[r2SCAN meta-GGA] Ti2MoPd (P4/mmm): magnetic moment per formula unit = 0.00 μB
[r2SCAN meta-GGA] Sr3NaSbO6 (R-3c): total magnetic moment = 0.00 μB/formula unit
[r2SCAN meta-GGA] Sc2NiSi6 (I4/mmm): net moment per formula unit = 0.00 μB
[r2SCAN meta-GGA] Ni4CrSc (F-43m): magnetic moment = 5.68 μB/formula unit
[r2SCAN meta-GGA] YW4C4 (I4/m): total spin moment per formula unit = 0.00 μB
[r2SCAN meta-GGA] LiPa3O8 (Pm-3m): total spin moment = 0.00 μB per formula unit
[r²SCAN+rVV10] yttrium zirconate (Y2Zr2O7) (Fd-3m): total spin moment = 0.00 μB per formula unit
[r2SCAN meta-GGA] TcTi3 (Fm-3m): net moment per formula unit = 2.87 μB
[DFT-LDA] PbCoFeCr (F-43m) (remark: another spin order may be lower): net moment = 3.06 μB/formula unit
[r²SCAN+rVV10] ScTe3 (Cmcm): total magnetic moment per formula unit = 0.00 μB
[r²SCAN+U] UCs4Ge8O20 (P2_1/c): total spin moment = 2.00 μB/formula unit
[r²SCAN+rVV10] TiMg4Pb3O12 (P1): total magnetic moment = 0.00 μB per formula unit
[r²SCAN+rVV10] gallium telluride (GaTe) (P-3m1): net moment per formula unit = 0.00 μB
[r2SCAN meta-GGA] GaWRu2 (Fm-3m): net magnetic moment = 0.61 μB/formula unit
[LAK] Zn2MgP2 (P-3m1): magnetic moment = 0.00 μB per formula unit
[r2SCAN meta-GGA] BeAg2SiO4 (C222_1): total spin moment per formula unit = 0.00 μB
[PBEsol+SOC] Fe2Gd (F-43m) (remark: another spin order may be lower): total spin moment = 3.05 μB/formula unit
[r2SCAN meta-GGA] Hf2Ho2O7 pyrochlore (remark: 4f moments left out): total magnetic moment = 0.00 μB/formula unit
[DFT (PBE)] Ni2CoFe (Pmm2) (remark: another spin order may be lower): total magnetic moment = 5.50 μB/formula unit
[r2SCAN meta-GGA] BeNiLiSi (F-43m): magnetic moment = 0.00 μB per formula unit
[r2SCAN meta-GGA] Al2FeMn (Fm-3m): magnetic moment per formula unit = 5.41 μB
[r²SCAN+U] NpYPb2O6 (P2_1/c): magnetic moment per formula unit = 0.00 μB
[r2SCAN meta-GGA] SnAuPd14 (Amm2): magnetic moment = 3.03 μB/formula unit
[r2SCAN meta-GGA] Li2Fe12P7 (P-6) (remark: the magnetic order is undecided): net magnetic moment = 0.00 μB/formula unit
[r2SCAN meta-GGA] Pt2Rh2Li2GeSi (P-4m2): net moment per formula unit = 0.00 μB
[r²SCAN+rVV10] Zn2Nd2I (P6_3/mmc) (remark: 4f moments left out; the magnetic order is undecided): magnetic moment = 0.84 μB/formula unit
[HSE06 hybrid DFT] InV2O6 (C2/m): total spin moment = 0.00 μB/formula unit
[r²SCAN+SOC] V2Sc2O7 (C2/m): total magnetic moment = 2.00 μB/formula unit
[r2SCAN meta-GGA] Rb2TeF7 (C2/c): net magnetic moment = 0.00 μB per formula unit
[r²SCAN+U] VOsF6 (R-3): magnetic moment = 1.00 μB/formula unit
[DFT (PBEsol)] ZnAuMn2 (P4/mmm): magnetic moment = 0.00 μB per formula unit
[BEEF-vdW] PtCuFe2 (P4/mmm): total spin moment = 6.16 μB per formula unit